Crystal & Space group & experiment & Theory & Result \\
\hline
C$_9$H$_9$NO$_3$ & #2 & - & r2SCAN+rVV10 shifted to the HSE06 gap & long-wavelength refractive index 2.01; clamped-ion dielectric permittivity ε(∞) 4.04; n(589 nm) 2.36; long-wavelength birefringence 1.046; Δn(589 nm) 1.758; E$_{onset}$ (direct absorption, α = 1/μm) 2.55 eV \\
Cd(OH)Cl (cadmium hydroxide chloride) & #186 & - & r2SCAN+rVV10 shifted to the HSE06 gap & long-wavelength refractive index 1.83; clamped-ion dielectric permittivity ε(∞) 3.35; n(589 nm) 1.86; long-wavelength birefringence 0.014; Δn(589 nm) 0.020; Abbe's number 38 \\
GaMoO$_6$V & #102 & - & r2SCAN+U shifted to the HSE06 gap & long-wavelength refractive index 2.58; clamped-ion dielectric permittivity ε(∞) 6.65; n(589 nm) 2.89; long-wavelength birefringence 0.016; Δn(589 nm) 0.052; E$_{onset}$ (direct absorption, α = 1/μm) 2.04 eV \\
Eu(HF)(BF4)2F & P21/m & - & r2SCAN shifted to the HSE06 gap & long-wavelength refractive index 1.39; clamped-ion dielectric permittivity ε(∞) 1.92; n(589 nm) 1.39; long-wavelength birefringence 0.016; Δn(589 nm) 0.019; Abbe's number 89 \\
Cu1 Dy2 O5 Sr1 & Pnma & - & r2SCAN shifted to the HSE06 gap & long-wavelength refractive index 1.97; clamped-ion dielectric permittivity ε(∞) 3.88; n(589 nm) 2.01; long-wavelength birefringence 0.091; Δn(589 nm) 0.115; Abbe's number 28 \\
BBrO$_3$Zn$_2$ & #167 & - & r2SCAN shifted to the HSE06 gap & long-wavelength refractive index 1.63; clamped-ion dielectric permittivity ε(∞) 2.64; n(589 nm) 1.65; long-wavelength birefringence 0.104; Δn(589 nm) 0.116; Abbe's number 39 \\
γ-calcium metaphosphate & #9 & CaP2O6 (tetragonal): refractive index = 1.588 (anisotropic crystal) & r2SCAN shifted to the HSE06 gap & long-wavelength refractive index 1.58; clamped-ion dielectric permittivity ε(∞) 2.50; n(589 nm) 1.59; long-wavelength birefringence 0.012; Δn(589 nm) 0.012; Abbe's number 82 \\
F$_2$O$_3$SeZn$_2$ & #62 & - & r2SCAN shifted to the HSE06 gap & long-wavelength refractive index 1.78; clamped-ion dielectric permittivity ε(∞) 3.18; n(589 nm) 1.81; long-wavelength birefringence 0.105; Δn(589 nm) 0.113; Abbe's number 45 \\
CsCaScBr6 & P312 & - & r2SCAN+rVV10 shifted to the HSE06 gap & long-wavelength refractive index 1.71; clamped-ion dielectric permittivity ε(∞) 2.93; n(589 nm) 1.75; long-wavelength birefringence 0.006; Δn(589 nm) 0.007; Abbe's number 27 \\
F$_5$N$_2$Sb & #71 & - & r2SCAN+rVV10 shifted to the HSE06 gap & long-wavelength refractive index 1.42; clamped-ion dielectric permittivity ε(∞) 2.02; n(589 nm) 1.43; long-wavelength birefringence 0.101; Δn(589 nm) 0.105; Abbe's number 71 \\
BaHKO$_4$Si & #4 & - & r2SCAN shifted to the HSE06 gap & long-wavelength refractive index 1.62; clamped-ion dielectric permittivity ε(∞) 2.63; n(589 nm) 1.64; long-wavelength birefringence 0.017; Δn(589 nm) 0.017; Abbe's number 61 \\
Sr(N$_3$)$_2$ (strontium diazide) & #70 & - & r2SCAN shifted to the HSE06 gap & long-wavelength refractive index 1.86; clamped-ion dielectric permittivity ε(∞) 3.47; n(589 nm) 1.91; long-wavelength birefringence 0.608; Δn(589 nm) 0.670; Abbe's number 25 \\
Ba$_6$F$_{26}$Ni$_7$ & #71 & - & r2SCAN+U shifted to the HSE06 gap & long-wavelength refractive index 1.56; clamped-ion dielectric permittivity ε(∞) 2.45; n(589 nm) 1.57; long-wavelength birefringence 0.005; Δn(589 nm) 0.006; Abbe's number 79 \\
Cl$_2$FrH & #71 & - & r2SCAN+rVV10 shifted to the HSE06 gap & long-wavelength refractive index 1.57; clamped-ion dielectric permittivity ε(∞) 2.48; n(589 nm) 1.59; long-wavelength birefringence 0.152; Δn(589 nm) 0.163; Abbe's number 48 \\
Al$_2$GeS$_4$ & #12 & - & r2SCAN shifted to the HSE06 gap & long-wavelength refractive index 2.94; clamped-ion dielectric permittivity ε(∞) 8.66; n(589 nm) 3.48; long-wavelength birefringence 0.406; Δn(589 nm) 0.790; E$_{onset}$ (direct absorption, α = 1/μm) 2.14 eV \\
O$_8$PdRbS$_2$ & #2 & - & r2SCAN shifted to the HSE06 gap & long-wavelength refractive index 2.43; clamped-ion dielectric permittivity ε(∞) 5.89; n(589 nm) 1.58; long-wavelength birefringence 1.255; Δn(589 nm) 2.149; E$_{onset}$ (direct absorption, α = 1/μm) 1.22 eV \\
O$_6$Ti$_2$V & #136 & - & r2SCAN+U shifted to the HSE06 gap & long-wavelength refractive index 2.45; clamped-ion dielectric permittivity ε(∞) 6.03; n(589 nm) 2.58; long-wavelength birefringence 0.088; Δn(589 nm) 0.091; Abbe's number 14 \\
C$_{13}$H$_{11}$ClN$_2$O$_2$ & #2 & - & r2SCAN+rVV10 shifted to the HSE06 gap & long-wavelength refractive index 1.83; clamped-ion dielectric permittivity ε(∞) 3.34; n(589 nm) 1.89; long-wavelength birefringence 0.353; Δn(589 nm) 0.415; Abbe's number 18 \\
chalcopyrite As$_2$BeSn & #122 & - & r2SCAN shifted to the HSE06 gap & long-wavelength refractive index 3.31; clamped-ion dielectric permittivity ε(∞) 10.9; n(589 nm) 3.98; long-wavelength birefringence 0.152; Δn(589 nm) 0.215; E$_{onset}$ (direct absorption, α = 1/μm) 1.77 eV \\
MgS$_6$Sn$_2$Tl$_2$ & #12 & - & r2SCAN+rVV10 shifted to the HSE06 gap & long-wavelength refractive index 2.69; clamped-ion dielectric permittivity ε(∞) 7.26; n(589 nm) 3.07; long-wavelength birefringence 0.230; Δn(589 nm) 0.558; E$_{onset}$ (direct absorption, α = 1/μm) 2.19 eV \\
CuO$_8$S$_2$Sr & #2 & - & r2SCAN shifted to the HSE06 gap & long-wavelength refractive index 1.68; clamped-ion dielectric permittivity ε(∞) 2.81; n(589 nm) 1.69; long-wavelength birefringence 0.074; Δn(589 nm) 0.085; Abbe's number 56 \\
RhTaO4 & I41md & - & r2SCAN shifted to the HSE06 gap & long-wavelength refractive index 2.51; clamped-ion dielectric permittivity ε(∞) 6.29; n(589 nm) 2.65; long-wavelength birefringence 0.071; Δn(589 nm) 0.063; Abbe's number 12 \\
Na$_2$NpSbSe$_4$ & #10 & - & r2SCAN+rVV10 shifted to the HSE06 gap & long-wavelength refractive index 2.79; clamped-ion dielectric permittivity ε(∞) 7.77; n(589 nm) 3.22; long-wavelength birefringence 0.340; Δn(589 nm) 0.752; E$_{onset}$ (direct absorption, α = 1/μm) 1.95 eV \\
AgBr$_4$Cu$_2$Tl & #23 & - & r2SCAN shifted to the HSE06 gap + spin-orbit coupling & long-wavelength refractive index 2.12; clamped-ion dielectric permittivity ε(∞) 4.50; n(589 nm) 2.21; long-wavelength birefringence 0.060; Δn(589 nm) 0.053; Abbe's number 16 \\
Rb2NbF6 & P-3m1 & - & r2SCAN shifted to the HSE06 gap & long-wavelength refractive index 1.52; clamped-ion dielectric permittivity ε(∞) 2.30; n(589 nm) 1.53; long-wavelength birefringence 0.014; Δn(589 nm) 0.021; E$_{onset}$ (direct absorption, α = 1/μm) 2.44 eV \\
GeP$_2$S$_6$ & #146 & - & r2SCAN+rVV10 shifted to the HSE06 gap & long-wavelength refractive index 2.70; clamped-ion dielectric permittivity ε(∞) 7.30; n(589 nm) 3.00; long-wavelength birefringence 0.374; Δn(589 nm) 0.424; E$_{onset}$ (direct absorption, α = 1/μm) 1.98 eV \\
Li$_2$PbSe$_4$Th & #10 & - & r2SCAN+rVV10 shifted to the HSE06 gap & long-wavelength refractive index 2.74; clamped-ion dielectric permittivity ε(∞) 7.53; n(589 nm) 3.02; long-wavelength birefringence 0.162; Δn(589 nm) 0.216; E$_{onset}$ (direct absorption, α = 1/μm) 2.79 eV \\
C$_6$H$_7$NO$_6$S$_2$ & #2 & - & r2SCAN+rVV10 shifted to the HSE06 gap & long-wavelength refractive index 1.75; clamped-ion dielectric permittivity ε(∞) 3.05; n(589 nm) 1.78; long-wavelength birefringence 0.163; Δn(589 nm) 0.192; Abbe's number 29 \\
CoF$_4$Fe & #30 & - & r2SCAN+U shifted to the HSE06 gap & long-wavelength refractive index 1.55; clamped-ion dielectric permittivity ε(∞) 2.39; n(589 nm) 1.56; long-wavelength birefringence 0.024; Δn(589 nm) 0.025; Abbe's number 59 \\
Cr$_2$O$_{12}$P$_3$Te & #9 & - & r2SCAN+U shifted to the HSE06 gap & long-wavelength refractive index 1.92; clamped-ion dielectric permittivity ε(∞) 3.69; n(589 nm) 2.00; long-wavelength birefringence 0.208; Δn(589 nm) 0.246; E$_{onset}$ (direct absorption, α = 1/μm) 2.41 eV \\
CaS$_4$Y$_2$ & #63 & - & r2SCAN shifted to the HSE06 gap & long-wavelength refractive index 2.35; clamped-ion dielectric permittivity ε(∞) 5.52; n(589 nm) 2.48; long-wavelength birefringence 0.047; Δn(589 nm) 0.069; E$_{onset}$ (direct absorption, α = 1/μm) 2.94 eV \\
CuS$_2$ScSrTe & #63 & - & r2SCAN shifted to the HSE06 gap & long-wavelength refractive index 2.68; clamped-ion dielectric permittivity ε(∞) 7.19; n(589 nm) 3.17; long-wavelength birefringence 0.244; Δn(589 nm) 0.824; E$_{onset}$ (direct absorption, α = 1/μm) 2.07 eV \\